First-principles data

DFT-r2SCAN gives ScNiPdPt intermetallic (#47) a second-order elastic constant C44 of 108 GPa, a second-order elastic constant C55 of 98.6 GPa and a second-order elastic constant C66 of 95.9 GPa.

HSE06+SOC predicts that n-type carriers in monoclinic zirconium oxide has a Seebeck coefficient (1e+18 cm⁻³ doping, 600 K) of -692 μV K⁻¹, a Seebeck coefficient (1e+19 cm⁻³ doping, 600 K) of -494 μV K⁻¹, a Seebeck coefficient (1e+20 cm⁻³ doping, 600 K) of -299 μV K⁻¹ and a Seebeck coefficient (1e+21 cm⁻³ doping, 600 K) of -126 μV K⁻¹.

DFT-r2SCAN gives ThCr2Si2-type Co₂NdP₂ an Im ε_inter at ħω = 3 eV of 12 and an Im ε_inter at ħω = 5 eV of 9.9.

DFT-r2SCAN gives a neutral Sr vacancy in SrZn3Ga2 (P6/mmm) (36-atom cell) a density of states N(E) averaged over approximately EF ± 0.4 eV of 0.311 states/eV per atom.

DFT-r2SCAN predicts that Ta₂FeNiSn₂ intermetallic (#122) has an incompressibility of 174 GPa.

r2SCAN with HSE06 band edges gives ErPt3 on Ge(001) (remark: this method failed its lab check; 4f levels left out) an n-type Schottky barrier height of 0.77 eV and a p-type Schottky barrier height of -0.12 eV.

DFT-r2SCAN predicts that the yttrium nickel iridium germanide Y₂Ni₄IrGe₃ (#115) has a calculated VBM–CBM gap of 0.0 eV.

DFT-r2SCAN gives CaAg₂Zn₂ intermetallic (#139) an Ag 4d PDOS per atom integrated over occupied states of 9.9, a centroid of the occupied Ag 4d PDOS (EF = 0) of -5.19 eV, a Zn 3d PDOS per atom integrated over occupied states of 10 and a centroid of the occupied Zn 3d PDOS (EF = 0) of -7.55 eV.